Compound; Space group; Theory; Result
RbScAs2O7; P21/c; DFT (r2SCAN); "band-gap shift per unit pressure 36.6 meV/GPa; calculated derivative of the band gap with respect to ln V -1.45 eV; calculated dE_g^dir/d ln V -2.13 eV; bulk modulus 39.6 GPa"
CsNaThBr6; P-31c; r2SCAN+rVV10; "nearest-neighbour bond length d(Th–Br) 2.85 Å; nearest-neighbour bond length d(Na–Br) 2.94 Å; nearest-neighbour bond length d(Cs–Br) 3.55 Å"